First-principles data

Ga₂LiCsBr₆ [R3, rhombohedral]
functional: DD-RSH-CAM with spin-orbit coupling
calculated DD-RSH-CAM minimum direct gap minus fundamental gap: 0.07 eV

InTlBr₂ [Pmmn, orthorhombic]
functional: DD-RSH-CAM with spin-orbit coupling
calculated DD-RSH-CAM minimum direct gap minus fundamental gap: 0.05 eV

ZnSO₄ [I4̄, tetragonal]
functional: DD-RSH-CAM with spin-orbit coupling
calculated DD-RSH-CAM minimum direct gap minus fundamental gap: 0.46 eV

Mg₂AsN₃ [Cmc2₁, orthorhombic]
functional: DD-RSH-CAM with spin-orbit coupling
calculated DD-RSH-CAM minimum direct gap minus fundamental gap: 0.07 eV

RbIBr₂ [Pnma, orthorhombic]
functional: DD-RSH-CAM with spin-orbit coupling
calculated DD-RSH-CAM minimum direct gap minus fundamental gap: 0.00 eV

NaZr2N3 [Immm]
functional: DD-RSH-CAM with spin-orbit coupling
calculated DD-RSH-CAM minimum direct gap minus fundamental gap: 0.22 eV

K2PdH4 [I4/mmm]
functional: DD-RSH-CAM with spin-orbit coupling
calculated DD-RSH-CAM minimum direct gap minus fundamental gap: 0.09 eV

α-Zn₂BaAs₂
functional: DD-RSH-CAM with spin-orbit coupling
calculated DD-RSH-CAM minimum direct gap minus fundamental gap: 0.00 eV

monoclinic Ga₂S₃ [Cc, monoclinic]
functional: DD-RSH-CAM with spin-orbit coupling
calculated DD-RSH-CAM minimum direct gap minus fundamental gap: 0.00 eV

ordered InI₀.₅Cl₀.₅ [R3̄m, rhombohedral]
functional: DD-RSH-CAM with spin-orbit coupling
calculated DD-RSH-CAM minimum direct gap minus fundamental gap: 0.19 eV

LaIBr2 [P21/m]
functional: DD-RSH-CAM with spin-orbit coupling
calculated DD-RSH-CAM minimum direct gap minus fundamental gap: 0.00 eV

Ba2ZnF6 [Fm-3m]
functional: DD-RSH-CAM with spin-orbit coupling
calculated DD-RSH-CAM minimum direct gap minus fundamental gap: 0.00 eV

ZnK₂GeS₄ [I4̄, tetragonal]
functional: DD-RSH-CAM with spin-orbit coupling
calculated DD-RSH-CAM minimum direct gap minus fundamental gap: 0.00 eV

CdBa₂Se₃ [Pnma, orthorhombic]
functional: DD-RSH-CAM with spin-orbit coupling
calculated DD-RSH-CAM minimum direct gap minus fundamental gap: 0.00 eV